DFT results

According to r²SCAN, hexagonal Al3Ni2MnTi3 (P-62m, No. 189) has a modulus of rigidity (G) of 58.3 GPa, a modulus of elasticity of 154 GPa, a Poisson ratio (ν) of 0.32, a calculated density of 5.24 g/cm³, a bulk modulus B of 142 GPa and a universal anisotropy of 0.07.
According to r²SCAN, cubic InAgLaCa (F-43m, No. 216) has a modulus of rigidity (G) of 18.1 GPa, a modulus of elasticity of 48.3 GPa, a Poisson ratio (ν) of 0.33, a calculated density of 5.89 g/cm³, a bulk modulus B of 47.5 GPa and a universal anisotropy of 2.5.
At the r²SCAN level, monoclinic TaLi5O5 (C2/m, No. 12) shows a modulus of rigidity (G) of 75.2 GPa, a modulus of elasticity of 184 GPa, a Poisson ratio (ν) of 0.22, a calculated density of 4.61 g/cm³, a bulk modulus B of 107 GPa and a universal anisotropy of 0.55.
According to r²SCAN, trigonal Ag2ScYGe2 (P3m1, No. 156) has a modulus of rigidity (G) of 48.6 GPa, a modulus of elasticity of 124 GPa, a Poisson ratio (ν) of 0.28, a calculated density of 6.88 g/cm³, a bulk modulus B of 90.3 GPa and a universal anisotropy of 0.22.
According to r2SCAN+rVV10, trigonal Mo3WTe2Se4S2 (P3m1, No. 156) has a modulus of rigidity (G) of 34.5 GPa, a modulus of elasticity of 84.4 GPa, a Poisson ratio (ν) of 0.22, a calculated density of 7.26 g/cm³, a bulk modulus B of 39.7 GPa and a universal anisotropy of 3.6.
At the r²SCAN level, La6PtAg5 (Cmmm) shows a modulus of rigidity (G) of 15.8 GPa, a modulus of elasticity of 43.5 GPa, a Poisson ratio (ν) of 0.38, a calculated density of 8.00 g/cm³, a bulk modulus B of 59.5 GPa and a universal anisotropy of 0.07.
According to r2SCAN+rVV10, Mg3Ga2P4 (C2/c) has a modulus of rigidity (G) of 29 GPa and a modulus of elasticity of 73 GPa.
According to r²SCAN, orthorhombic CoMn5 (Cmmm, No. 65) has a modulus of rigidity (G) of 62.8 GPa, a modulus of elasticity of 154 GPa, a Poisson ratio (ν) of 0.23, a calculated density of 6.80 g/cm³, a bulk modulus B of 94.0 GPa and a universal anisotropy of 2.4.